## B2OsPu (Pnma)
r2SCAN results
magnitude of the Pu spin magnetic moment with spin-orbit coupling: 3.87 Bohr magnetons
magnitude of the Os spin magnetic moment with spin-orbit coupling: 0.18 Bohr magnetons
total spin magnetization with SOC: 4.01 μB per formula unit

## CdF8Li2Np (I-4)
r2SCAN+U results
magnitude of the Np spin magnetic moment with spin-orbit coupling: 2.50 Bohr magnetons
total spin magnetization with SOC: 2.87 μB per formula unit

## FeO4SnZn (Imma)
r2SCAN+U results
magnitude of the Fe spin magnetic moment with spin-orbit coupling: 3.47 Bohr magnetons

## VCu2Au3 (P4/mmm)
r2SCAN results
magnitude of the V spin magnetic moment with spin-orbit coupling: 2.09 Bohr magnetons

## FeSb6Zn (C2/m)
r2SCAN+rVV10 results
magnitude of the Fe spin magnetic moment with spin-orbit coupling: 1.26 Bohr magnetons

## As2CeLaO2Os2 (P4mm)
r2SCAN results
magnitude of the Ce spin magnetic moment with spin-orbit coupling: 0.72 Bohr magnetons

## CuO18Sr8W3 (P-1)
r2SCAN+U results
magnitude of the Cu spin magnetic moment with spin-orbit coupling: 0.70 Bohr magnetons
total spin magnetization with SOC: 1.00 μB per formula unit

## Al3MnSc3Sn2 (P-62m)
r2SCAN results
magnitude of the Mn spin magnetic moment with spin-orbit coupling: 3.05 Bohr magnetons

## Cl8PuSrTl2 (P2/m)
r2SCAN+rVV10 results
magnitude of the Pu spin magnetic moment with spin-orbit coupling: 3.86 Bohr magnetons

## AuTi2V (P4/mmm)
r2SCAN results
magnitude of the Ti spin magnetic moment with spin-orbit coupling: 0.24 Bohr magnetons
magnitude of the V spin magnetic moment with spin-orbit coupling: 1.50 Bohr magnetons

## Au2Pd3V (C2/m)
r2SCAN results
magnitude of the V spin magnetic moment with spin-orbit coupling: 1.86 Bohr magnetons

## Pd14SnV (P4/mmm)
r2SCAN results
magnitude of the V spin magnetic moment with spin-orbit coupling: 1.67 Bohr magnetons
total spin magnetization with SOC: 1.23 μB per formula unit

## FeIrO6Zn2 (P2_1/c)
r2SCAN+U results
magnitude of the Fe spin magnetic moment with spin-orbit coupling: 3.89 Bohr magnetons
magnitude of the Ir spin magnetic moment with spin-orbit coupling: 0.63 Bohr magnetons
total spin magnetization with SOC: 3.20 μB per formula unit

## FrMoCl6 (C2/c)
r2SCAN+U+rVV10 results
magnitude of the Mo spin magnetic moment with spin-orbit coupling: 0.77 Bohr magnetons
total spin magnetization with SOC: 1.00 μB per formula unit

## Br5I2Mn2Rb3 (I4/mmm)
r2SCAN+U+rVV10 results
magnitude of the Mn spin magnetic moment with spin-orbit coupling: 4.52 Bohr magnetons

## Cl6MnSrTl2 (R-3)
r2SCAN+U+rVV10 results
magnitude of the Mn spin magnetic moment with spin-orbit coupling: 4.49 Bohr magnetons

## Cs3I9Mo2 (P6_3/mmc)
r2SCAN+U+rVV10 results
magnitude of the Mo spin magnetic moment with spin-orbit coupling: 2.48 Bohr magnetons

## CaF6Hg (R-3)
r2SCAN results
magnitude of the Hg spin magnetic moment with spin-orbit coupling: 0.60 Bohr magnetons
magnitude of the F spin magnetic moment with spin-orbit coupling: 0.22 Bohr magnetons
total spin magnetization with SOC: 1.96 μB per formula unit

## Y6FeI10 (P-1)
r2SCAN+rVV10 results
magnitude of the Y spin magnetic moment with spin-orbit coupling: 0.15 Bohr magnetons
magnitude of the Fe spin magnetic moment with spin-orbit coupling: 1.04 Bohr magnetons
total spin magnetization with SOC: 2.00 μB per formula unit

## Zr2IrAl3 (P63/mmc)
r2SCAN results
magnitude of the Zr spin magnetic moment with spin-orbit coupling: 0.38 Bohr magnetons
magnitude of the Ir spin magnetic moment with spin-orbit coupling: 0.14 Bohr magnetons
total spin magnetization with SOC: 1.41 μB per formula unit

## N6Na3TaU2 (C2/m)
r2SCAN results
magnitude of the U spin magnetic moment with spin-orbit coupling: 0.82 Bohr magnetons

## BrCrTe (P3m1)
r2SCAN+rVV10 results
magnitude of the Cr spin magnetic moment with spin-orbit coupling: 3.16 Bohr magnetons
magnitude of the Te spin magnetic moment with spin-orbit coupling: 0.23 Bohr magnetons
total spin magnetization with SOC: 3.01 μB per formula unit

## Ce3HfRb4Se8 (R-3m)
r2SCAN+rVV10 results
magnitude of the Ce spin magnetic moment with spin-orbit coupling: 1.06 Bohr magnetons
magnitude of the Hf spin magnetic moment with spin-orbit coupling: 0.18 Bohr magnetons
total spin magnetization with SOC: 3.83 μB per formula unit

## CFe2W4 (Fd-3m)
r2SCAN results
magnitude of the Fe spin magnetic moment with spin-orbit coupling: 2.28 Bohr magnetons
total spin magnetization with SOC: 4.21 μB per formula unit